DFT results

compound & space group & theory & remark & calculated band gap with SOC [eV] & expt. \\
\hline
LaPt6Ga4 & P-6m2 & r²SCAN & - & 0.00 & - \\
BaBiMgSb & I4/mmm & r2SCAN+rVV10 & - & 0.00 & - \\
Pt$_{3}$Se$_{2}$ & R32 & HSE06 & - & 0.00 & - \\
Sm3Bi7 & Immm & r2SCAN+rVV10 & 4f levels left out & 0.00 & - \\
Ta$_{2}$Te$_{3}$ & C2/m & HSE06 & - & 0.00 & - \\
AgIrS$_{3}$Sn & Cmcm & r²SCAN & - & 0.00 & - \\
B$_{2}$Ir$_{6}$Sn$_{5}$ & P-62m & r²SCAN & - & 0.00 & - \\
Sc$_{4}$Sn$_{3}$ & I-43d & HSE06 & - & 0.00 & - \\
Au$_{2}$In$_{4}$Pt & P-1 & r²SCAN & - & 0.00 & - \\
La$_{2}$Ni$_{3}$P$_{4}$Pt & P-4m2 & HSE06 & - & 0.00 & - \\
AgGa2Sn2 & P4/mbm & r²SCAN & - & 0.00 & - \\
GeSe$_{5}$Sr$_{2}$Te & Cmc2$_{1}$ & r2SCAN+rVV10 & - & 0.00 & - \\
Ni$_{2}$STaTe$_{2}$ & P2$_{1}$/m & r2SCAN+rVV10 & - & 0.00 & - \\
Ni2Pt6Al & P42/mnm & r²SCAN & - & 0.00 & - \\
CuNiMnTe3 & P21/m & r2SCAN+rVV10 & - & 0.00 & - \\
Ag$_{4}$AuPd & C2/m & r²SCAN & - & 0.00 & - \\
HfIn$_{2}$Ni$_{2}$Pd$_{2}$Zr & P-4m2 & r²SCAN & - & 0.00 & - \\
Nb$_{2}$TaW & Fm-3m & r²SCAN & - & 0.00 & - \\
Au$_{8}$Cu$_{4}$La & I4/mmm & r²SCAN & - & 0.00 & - \\
Sr2LuRuO6 & P21/c & HSE06 & - & 2.32 & - \\
GaSe$_{6}$Sn$_{4}$ & Cc & HSE06 & - & 0.00 & - \\
ZnSnP2 & I-42d & HSE06 & - & 1.73 & band gap 1.66 eV (chalcopyrite, at Γ) \\
Fe$_{2}$Sn$_{4}$Y$_{3}$ & P-1 & r²SCAN & - & 0.00 & - \\
CdNp2F11 & Ibam & r2SCAN+U & - & 0.00 & - \\